First-principles data

formula	symmetry	case	functional	remark	result
monoclinic WO3	P21/c	S on O's site, site 4e at 0.22 0.04 0.51, in the growth that favours it most	r²SCAN with HSE06 band edges	further charges may be stable	formation energy with Fermi level at valence band top (charge +4) -7.58 eV; formation energy with Fermi level at valence band top (charge +3) -4.88 eV; formation energy with Fermi level at valence band top (charge +2) -2.78 eV
FeBiSr2O6	P21/c, monoclinic	-	r²SCAN+U shifted to the HSE06 gap	-	refractive index at long wavelengths 2.29; electronic permittivity 5.26; refractive index at 589 nm 2.52; birefringence at long wavelengths 0.052; birefringence at 589 nm 0.112; onset of direct absorption at 1 per μm 2.46 eV
Ba2YTaO6	I4/m	holes	r²SCAN+SOC	-	Seebeck coefficient at 600 K (doping 1e+18 per cm³) 837 μV/K; Seebeck coefficient at 600 K (doping 1e+19 per cm³) 638 μV/K; Seebeck coefficient at 600 K (doping 1e+20 per cm³) 440 μV/K; Seebeck coefficient at 600 K (doping 1e+21 per cm³) 242 μV/K
K3SiTe3	C2/m, monoclinic	-	hybrid DFT (HSE06)	-	theoretical band gap 2.62 eV
Sn3Pd2RhLa3	P-62m, hexagonal	-	DFT (r2SCAN)	-	absorption of a small sphere in water (400 to 700 nm) 13 μm²/μm³; absorption of a small sphere in water (700 to 1350 nm) 3.7 μm²/μm³
CrMnLi2O4	C2/c, monoclinic	-	r²SCAN+U	-	magnetic moment 0.00 μB per atom
ZnRu5Nb4	P4/mmm, tetragonal	-	DFT (r2SCAN)	-	unscreened plasma energy of free electrons 3.81 eV; least unscreened plasma energy over polarisations 1.68 eV; lowest plasmon 13.76 eV; sunlight absorbed by an opaque piece 41 %; daylight through a 10 nm film 13 %; width of hyperbolic range 0.00 eV
MgAg2GeS4	P-42m, tetragonal	-	AMSET without the carriers' screening of phonons (r²SCAN's bands fitted to HSE06's, with spin-orbit coupling)	-	mobility of electrons at 600 K by AMSET 49 cm²/(V s); peak power factor with electrons at 600 K by AMSET 5.7 μW/(cm K²); Seebeck coefficient with 10¹⁹ electrons per cm³ at 600 K by AMSET -249 μV/K; peak figure of merit with electrons at 600 K for an assumed lattice 0.24; mobility of electrons at 600 K by AMSET along the second-best axis 46 cm²/(V s); rate at which polar phonons scatter electrons in the pure crystal at 600 K 98.2 per ps
Al4PtLa	Cmcm, orthorhombic	-	DFT (r2SCAN)	-	elastic constant (C11) 187 GPa; elastic constant (C12) 42.3 GPa; elastic constant (C13) 72.1 GPa; elastic constant (C22) 166 GPa; elastic constant (C23) 45.2 GPa; elastic constant (C33) 151 GPa
tetragonal Ba4As2O(001) covered by bcc Ra(100)	-	-	r²SCAN+rVV10	this method failed a lab check: work of separation	work of separation 0.71 J/m²
PaAc3Cs3S8	R-3m, rhombohedral	-	r²SCAN+rVV10 shifted to the HSE06 gap	-	refractive index at 589 nm (across c) 2.12; refractive index at 589 nm (along c) 2.00
crystalline Mo3NbN4 on amorphous HfO2	-	-	r²SCAN with HSE06 band edges	a learned potential made the glass; doubtful	hole barrier 4.081 eV